crystal & symmetry & system & functional & result \\
\hline
O3 Rb2 Te1 & C2/m & - & r2SCAN+rVV10 & mass per unit volume 4.23 g cm⁻³; energy above the lowest-energy combination of other phases 13 meV/atom; cohesive energy per atom 3.76 eV atom⁻¹ \\
Ge1 O3 Sr1 & C2/c & electrons & HSE06+SOC & 300 K Seebeck coefficient when doped to 1e+18 carriers per cubic centimeter -382 μV/K; 300 K Seebeck coefficient when doped to 1e+19 carriers per cubic centimeter -193 μV/K; 300 K Seebeck coefficient when doped to 1e+20 carriers per cubic centimeter -58 μV/K \\